Computed values

| compound | symmetry | theory | remark | result |
|---|---|---|---|---|
| C3 Pb7 Si4 | #160 | DFT-PBEsol | - | cell volume V (hexagonal axes, Z = 3) 995.0 Å³ |
| Ge1 S2 | #205 | r2SCAN+D3(BJ) | - | conventional cell volume (Z = 4) 210.5 Å³ |
| indium gallium arsenide In2GaAs3 | #8 | DFT-r2SCAN | - | unit cell volume (Z = 2) 317.6 Å³; volume per atom 26.46 Å³ |
| B1 Ni6 Si2 | #189 | DFT-PBEsol | - | cell volume V (Z = 1) 90.04 Å³ |
| BaSrHfTiO6 | P4mm | DFT-r2SCAN | - | unit-cell volume 133.4 Å³; number of atoms in the cell 10 |
| La-Ag-Au-Zn compound La2Ag3AuZn4 | #115 | DFT-r2SCAN | - | unit cell volume 209.0 Å³; number of formula units Z 1 |
| Ta-V-Ir-Co compound TaV3Ir2Co4 | #38 | DFT-r2SCAN | - | unit cell volume 250.7 Å³; number of formula units Z 2 |
| cubic Li2S | - | MS2 | - | volume of the unit cell 182.3 Å³; number of atoms in the cell 12 |
| vanadium mercury bromide VHgBr4 | #12 | r2SCAN+D3(BJ) | not the ground state | unit cell volume 332.8 Å³; number of formula units Z 2; volume per atom 27.74 Å³ |
| Sc2CoNbO6 | C2/m | SevenNet-l3i5 (machine-learned potential) | - | unit cell volume 250.1 Å³; number of formula units Z 2 |
| lanthanum scandium oxide LaScO3 | #187 | rev-vdW-DF2 | - | cell volume V 93.23 Å³; number of atoms in the cell 5 |
| Ge1 Mg1 P4 Si1 Zn1 | #82 | DFT-PBEsol | - | cell volume V 324.3 Å³; number of formula units Z 2 |